First-principles data

Compound, Space group, Case, Method, Result
BaSrF2, R-3m, lattice fixed to that of BaCaF2, r2SCAN, mean distance to the nearest neighbour 2.445 Å; mean distance from the Sr site to its 2 nearest neighbours 2.376 Å
PbxZn1−xSe (x = 0.867), Fm-3m, random solid solution, r2SCAN+rVV10, formation energy -0.63 eV/atom